According to r2SCAN+U+rVV10 shifted to the HSE06 gap, MnNpBr6 (space group R-3) has a refractive index at long wavelengths of 2.07, an electronic permittivity of 4.29, a refractive index at 589 nm of 2.20, a birefringence at long wavelengths of 0.020, a birefringence at 589 nm of 0.034 and an onset of direct absorption at 1 per μm of 2.56 eV. According to rev-vdW-DF2, BS (boron monosulfide) (space group C2/m) has a barrier to sliding of 1.06 meV/Å² and a barrier to sliding, at the harder gap if there are two of 1.06 meV/Å². According to HSE06 hybrid DFT, InSiP (space group R3m) has a theoretical smallest direct gap of 1.532 eV. According to r2SCAN meta-GGA, KSnP (space group P6_3mc) (remark: doubtful) has a mean electron mass of 0.34 m_e. According to r2SCAN+SOC, neutral V_In (site 3 of 4) in CaLa2In9 (space group P4/mmm) (cell size N_atoms = 24) has a density of states within about 0.4 eV of the Fermi level of 0.486 states/eV per atom. According to r2SCAN+rVV10, Te3Se (space group C2/m) has a shear modulus of 8.6 GPa, a Young's modulus of 24.6 GPa, a Poisson ratio of 0.42, a density of 6.48 g/cm³, a hydrostatic bulk modulus of 45.0 GPa and a universal anisotropy index of 16. At the r2SCAN+SOC level, Sn_Al (next to 3 Ni and 3 Pd) in Zr2PdNi3Al2 (space group P3m1) (substitution level 1/8) (remark: doubtful: it includes the strain energy of another functional's geometry) shows a substitution energy of 0.55 eV. At the HSE06 hybrid DFT level, BaSrZnTeO6 (space group Cm) shows a volume of 13.1 Å³/atom. According to r2SCAN meta-GGA, Ta6RuRh5 (space group Immm) has a states at the Fermi level of 0.76 per eV per atom. At the r2SCAN meta-GGA level, ordered Rb0.5Na0.5Li3SiO4 (space group C2/m) shows a volume of 10.6 Å³/atom. According to r2SCAN meta-GGA, SrZnC2O6 (space group R-3) has a mean electron mass of 0.93 m_e. According to r2SCAN+D3(BJ), BaSrMg2SeS3 (space group Pmm2) has a static permittivity of 15.2. According to r2SCAN+rVV10, a film of Hf (0001) on BaMg2Bi2 (0001) (remark: this method failed a lab check: work of separation) has a work of separation of 1.79 J/m². At the r2SCAN meta-GGA level, iron-boron metallic glass (68 at.% Fe and 32 at.% B) (remark: a learned potential made the glass; this method failed its lab check) shows a vibrational thermal conductivity at 300 K of 0.89 W/(m K). At the r2SCAN meta-GGA level, CsCoScSe3 (space group Cmcm) shows a Neel temperature of 103 K, a mean field temperature of 219 K, a Curie Weiss temperature of -224 K, a magnon bandwidth of 44 meV and a fastest magnon speed of 26 km/s. At the r2SCAN with HSE06 band edges level, W_i in α-aluminum trifluoride (space group R-3c) shows a unpaired electrons (charge +5) of 1, a unpaired electrons (charge +4) of 2, a unpaired electrons (charge +3) of 3, a unpaired electrons (charge +2) of 2, a unpaired electrons (charge +1) of 1 and a unpaired electrons (charge -1) of 1. At the r2SCAN shifted to the HSE06 gap level, RbNaTcF6 (space group P-31c) shows an onset of direct absorption at 1 per μm of 6.01 eV, a theoretical onset above band gap of 1.49 eV, an onset of direct absorption at 10 per μm of 7.76 eV, a direct absorption at 589 nm of 0.00 per μm and an efficiency of an ideal solar cell 0.5 μm thick by direct absorption of 0.0 %. According to r2SCAN+rVV10, Pr2CoN3 (space group Immm) (remark: 4f moments left out) has a largest atomic moment of 1.48 μB, a magnetisation of 0.29 T, a size of the spin polarisation at Fermi level of 71 % and a lead of parallel spins over the best other order of 11 meV per magnetic atom. According to r2SCAN meta-GGA, the (103) CeCo2Si2 surface (space group I4/mmm) (outermost layer Co, subsurface Si) has a tensile surface stress averaged over directions of 0.0 N/m. At the r2SCAN+rVV10 level, a film of cubic ZrO2 (111) on SbI3 (0001) shows a work of separation of 0.365 J/m², a shortest distance across of 2.96 Å and an interface dipole of 0.270 eV. At the r2SCAN+U level, Nb3W(PO4)6 (space group R3) shows an energy of formation of -2.63 eV/atom. According to SevenNet-0+D3(BJ) (machine-learned potential), ordered GaTa0.5Nb0.5O4 (space group Cm) has a bulk modulus of 170 GPa. At the r2SCAN with spin–orbit coupling level, FrH2I (space group Pmmn) shows a r2SCAN gap with the coupling of 4.61 eV. According to r2SCAN+U, MnNpF6 (space group Fm-3m) has a net moment of 0.00 μB/atom.